{"formula": "MnAg3", "sg": "Pm-3m", "xc": "SevenNet-l3i5 (machine-learned potential)", "remark": "not the ground state", "vL (polycrystal) [km/s]": 3.838, "vt (polycrystal) [km/s]": 1.617, "Debye temperature from elastic constants [K]": 210.6}
{"formula": "Zn2Sc6O", "sg": "Fm-3m", "xc": "MACE-MPA-0 (machine-learned potential)", "vL (polycrystal) [km/s]": 5.553, "vt (polycrystal) [km/s]": 3.106, "Debye temperature from elastic constants [K]": 386.8}
{"formula": "Nb5Sn", "sg": "Cmmm", "xc": "PBEsol", "vL (polycrystal) [km/s]": 5.248, "vt (polycrystal) [km/s]": 2.451, "Debye temperature from elastic constants [K]": 313.4}
{"formula": "ZrSeTe", "sg": "F-43m", "xc": "r2SCAN", "vL (polycrystal) [km/s]": 3.313, "vt (polycrystal) [km/s]": 1.888, "Debye temperature from elastic constants [K]": 201.2}
{"formula": "Ti3Mo2WGe2Si", "sg": "Amm2", "xc": "HISS", "vL (polycrystal) [km/s]": 6.248, "vt (polycrystal) [km/s]": 3.295, "Debye temperature from elastic constants [K]": 443.8}
{"formula": "MgRh2In", "sg": "Fm-3m", "xc": "PET-OMAD-S (machine-learned potential)", "vL (polycrystal) [km/s]": 5.129, "vt (polycrystal) [km/s]": 2.828, "Debye temperature from elastic constants [K]": 376.9}
{"formula": "LaCu5", "sg": "F-43m", "experimental value": "LaCu5 (Haucke compound, P6/mmm): Debye temperature = 258.9 K (polycrystal, calorimetric, low-temperature calorimetry)", "xc": "PET-MAD-S 1.6 (machine-learned potential)", "vL (polycrystal) [km/s]": 3.880, "vt (polycrystal) [km/s]": 1.798, "Debye temperature from elastic constants [K]": 243.5}
{"formula": "CaHe2HfF6", "sg": "Fm-3m", "xc": "PET-MAD-S 1.6 (machine-learned potential)", "vL (polycrystal) [km/s]": 4.601, "vt (polycrystal) [km/s]": 2.121, "Debye temperature from elastic constants [K]": 284.3}
{"formula": "CsK3BeBi2", "sg": "R3m", "xc": "PBEsol", "vL (polycrystal) [km/s]": 2.316, "vt (polycrystal) [km/s]": 1.257, "Debye temperature from elastic constants [K]": 118.8}
{"formula": "Pt2Pd3Ni3", "sg": "Pmmm", "case": "on the lattice of Fe2Pd3Ni3", "xc": "PBEsol", "vL (polycrystal) [km/s]": 5.562, "vt (polycrystal) [km/s]": 2.691, "Debye temperature from elastic constants [K]": 389.3}
{"formula": "AgMn2TlTe4", "sg": "I-42m", "xc": "PBEsol", "vL (polycrystal) [km/s]": 3.005, "vt (polycrystal) [km/s]": 1.342, "Debye temperature from elastic constants [K]": 143.2}
{"formula": "VSnS3Se", "sg": "Ima2", "xc": "PBEsol", "vL (polycrystal) [km/s]": 3.884, "vt (polycrystal) [km/s]": 2.229, "Debye temperature from elastic constants [K]": 264.2}